Calculated properties

TASK gives a two-dimensional crystal of ordered W0.5Mo0.5O3 (biaxial in-plane strain ε = -0.8%) a calculated direct band gap of 2.995 eV.
LAK predicts that CdHg2Zn2S5 (R3m) (at 2 GPa) has a calculated direct band gap of 1.024 eV.
DFT-HSE06 predicts that Ga6As5Sb (P3m1) has a calculated direct band gap of 0.513 eV.
GFN1-xTB (tight binding) predicts that TiMoSSe3 (P3m1) (-0.8% isotropic strain within the (0001) plane) (remark: doubtful: it relaxed to a cell whose proportions differ from the given one's by over 8%) has a calculated direct band gap of 0.414 eV.
r²SCAN0 predicts that InGa3Tl4Se8 (P3m1) has a calculated direct band gap of 1.148 eV.
HSEsol predicts that silicon carbide (P3m1) (+1.5% isotropic strain within the (11-20) plane) has a calculated direct band gap of 3.707 eV, an energy relative to the unstrained structure of 8.368 meV per atom and an average of the two in-plane principal stresses (tension taken as positive) of 8.595 GPa. When unstrained SiC (cubic, F-43m) is measured, the smallest direct gap is 6.0 eV (300 K).
DSH+SOC predicts that La4S2TeSeH4 (C2/m) (-0.75% isotropic strain within the (010) plane) has a calculated direct band gap of 2.955 eV.
DFT-PBEsol gives Zn3Al2S5Se (R3) (+3% biaxial strain in the (0001) plane) a calculated direct band gap of 2.090 eV.
mBEEF gives BaBi2HfO6 (R3) a calculated direct band gap of 3.490 eV.
DFT-HSE06 predicts that InAlPAs (Pmm2) has a calculated direct band gap of 1.640 eV.
DD-r²SCANH predicts that Cs4Cu4Te3Se (Cm) (under uniaxial strain of -1.5% in the [100] direction) has a calculated direct band gap of 3.364 eV.
AM05 predicts that Ga4C2SSe (I-4) has a calculated direct band gap of 1.422 eV.
DFT-r2SCAN gives YLuH2O2S2 (Pm) (+2.4% isotropic strain within the (001) plane) a calculated direct band gap of 3.456 eV.
HSE06@PBE gives H3GaNF3 (Aem2) (+0.75% biaxial strain in the (010) plane) a calculated direct band gap of 7.628 eV.
r²SCAN0 predicts that RbAlS2 (P42/m) has a calculated direct band gap of 5.298 eV and a median optical transition energy E_med of 9.378 eV.
vdW-DF3-opt1 gives CsRbSr2Bi2 (P4mm) a calculated direct band gap of 0.793 eV.